HfNCl [R-3m]
functional: rev-vdW-DF2
volume of the conventional unit cell (hexagonal axes): 307.1 Å³
number of formula units Z: 6
volume per atom: 17.06 Å³

Ti2IrGe2 (titanium iridium germanide) [C2/m]
functional: DFT-PBEsol
volume of the unit cell (20 atoms): 315.5 Å³